## lanthanum tantalate (#115)
DFT-PBE results
volume of the unit cell (Z = 1): 76.65 Å³

## BaPtSnGe₂ (#107)
DFT-HSE06 results
cell volume (10 atoms): 233.4 Å³

## Ga2PAs (P3m1)
PET-OMat-S+D3(BJ) (machine-learned potential) results
unit cell volume (12 atoms): 258.4 Å³
volume per atom: 21.54 Å³

## YScHf (#107)
MS-PBEl results
volume of the conventional unit cell: 158.2 Å³
number of formula units Z: 2
volume per atom: 26.36 Å³

## Ba₂ScTaO₆ (#123)
SevenNet-0 (machine-learned potential) results
volume of the unit cell: 144.4 Å³
number of atoms in the cell: 10

## CsLiH₂ (#160)
B3LYP results
unit cell volume (hexagonal axes, 12 atoms): 241.6 Å³

## La2UO6 (Immm)
DFT-r2SCAN results
unit cell volume: 254.5 Å³
number of formula units Z: 2

## Ca(BF4)F (C2/c)
DFT-PBE results
cell volume: 472.1 Å³
number of formula units Z: 4

## ZnSb₂Se (#160)
DFT-HSE06 results
unit cell volume (hexagonal axes, Z = 3): 358.2 Å³

## BaAlBTiO₆ (#146)
MACE-MPA-0 (machine-learned potential) results
volume of the conventional unit cell (hexagonal axes, Z = 3): 404.7 Å³
volume per atom: 13.49 Å³

## CsKZrF6 (P312)
DFT-PBEsol results
cell volume: 206.6 Å³
number of formula units Z: 1

## Co2PtCu4 (P1)
MACE-MPA-0 (machine-learned potential) results
unit cell volume (Z = 1): 85.97 Å³